DFT results

At the HSE06 level, Ca3NbSn2O9 (P-3m1) shows a conventional cell volume of 194.1 Å³ and a number of atoms in the cell of 15.
According to r²SCAN, Mg$_{6}$Ni$_{3}$Ru (R32) has a conventional cell volume (hexagonal axes, 60 atoms) of 948.6 Å³.
According to r2SCAN+rVV10, RbKPtC2 (P21/m) has a conventional cell volume of 244.0 Å³, a number of atoms in the cell of 10 and a volume per atom of 24.40 Å³.
According to r2SCAN+rVV10, Rb$_{2}$CrCl$_{5}$ (I4mm) has a conventional cell volume of 472.0 Å³ and a number of atoms in the cell of 16.
At the MACE-MPA-0 (machine-learned potential) level, monoclinic Ge1 Nb1 Si5 W2 (#8) shows a conventional cell volume of 253.6 Å³ and a number of atoms in the cell of 18.
According to r²SCAN, Sc$_{7}$Zr$_{3}$Si$_{6}$ (P$\bar{6}$2m) has a conventional cell volume (Z = 1) of 309.8 Å³ and a volume per atom of 19.36 Å³.
According to MACE-MPA-0 (machine-learned potential), NaLaSn$_{2}$O$_{6}$ (Pmm2) has a conventional cell volume (10 atoms) of 136.2 Å³.
At the MS2 level, Cs$_{2}$LiRhF$_{6}$ (Fm$\bar{3}$m) shows a conventional cell volume (Z = 4) of 637.7 Å³.
According to r²SCAN, Ir$_{2}$MnAl (P4/mmm) has a conventional cell volume of 54.56 Å³ and a number of formula units Z of 1.
At the rVV10 level, WOF$_{3}$ (Cmcm) shows a conventional cell volume (20 atoms) of 258.0 Å³.
According to r2SCAN+U, FeAl$_{4}$O$_{7}$ (Cmcm) has a conventional cell volume (Z = 4) of 548.2 Å³.
According to r²SCAN, Hf$_{8}$C$_{2}$N$_{3}$ (C2/m) has a conventional cell volume of 378.8 Å³ and a number of formula units Z of 2.
According to r²SCAN, layered LiMoO$_{2}$ (R$\bar{3}$m) has a conventional cell volume (hexagonal axes) of 106.8 Å³ and a number of atoms in the cell of 12.
According to r²SCAN, GdC$_{2}$ (gadolinium dicarbide) (C2/m) has a conventional cell volume (12 atoms) of 163.5 Å³.
At the PBEsol level, CsHgAs$_{3}$O$_{6}$ (R3) shows a conventional cell volume (hexagonal axes, 33 atoms) of 658.7 Å³.
At the PBE+D3(BJ) level, GaB5N5P (P3m1) shows a conventional cell volume (Z = 1) of 119.9 Å³.
According to PBEsol, ScTaP2 (P-3m1) has a conventional cell volume of 135.7 Å³ and a number of formula units Z of 2.
At the PET-OMAD-S (machine-learned potential) level, MnP-type zirconium monotelluride shows a conventional cell volume (Z = 4) of 190.7 Å³.
At the HSEsol level, IrNiSb (P4/nmm) shows a conventional cell volume of 88.99 Å³, a number of atoms in the cell of 6 and a volume per atom of 14.83 Å³.
At the PET-MAD-S 1.6 (machine-learned potential) level, Cd3ZnSe3Te (P3m1) shows a conventional cell volume of 230.1 Å³, a number of formula units Z of 1 and a volume per atom of 28.77 Å³.
According to PET-OMat-S (machine-learned potential), Ni (nickel) (Im$\bar{3}$m) has a conventional cell volume of 21.66 Å³ and a number of atoms in the cell of 2.
At the PBEsol level, YZnSbO (R$\bar{3}$m) shows a conventional cell volume (hexagonal axes) of 461.3 Å³ and a number of atoms in the cell of 24.
At the HSE06 level, BiSb (bismuth antimonide) (R3m) shows a conventional cell volume (hexagonal axes) of 199.2 Å³ and a number of atoms in the cell of 6.
At the revPBE level, Sr2BiTaO6 (Pmm2) shows a conventional cell volume of 180.8 Å³ and a number of formula units Z of 1.
According to HSE06, SrMgAg$_{2}$Si$_{2}$ (P$\bar{3}$m1) has a conventional cell volume (6 atoms) of 125.2 Å³.
According to r2SCAN+rVV10, La2S3 (Pnma) has a conventional cell volume (20 atoms) of 498.8 Å³.
According to PBE, BaZrFe$_{4}$P$_{4}$ (C2/m) has a conventional cell volume of 298.3 Å³ and a number of atoms in the cell of 20.
According to r2SCAN+U, RbFePdF$_{6}$ (P312) has a conventional cell volume (9 atoms) of 159.4 Å³.
At the HSE06 level, ZnAl2SiN4 (I-42m) shows a conventional cell volume (Z = 2) of 165.0 Å³.
At the HSE06 level, Rb6PbMgSc4S12 (P-1) shows a conventional cell volume of 594.5 Å³ and a number of formula units Z of 1.
At the r²SCAN level, BaCuGe$_{3}$ (I4mm) shows a conventional cell volume (10 atoms) of 212.0 Å³.
At the r2SCAN+rVV10 level, CdZnW$_{2}$N$_{4}$ (P$\bar{3}$m1) shows a conventional cell volume of 83.76 Å³ and a number of formula units Z of 1.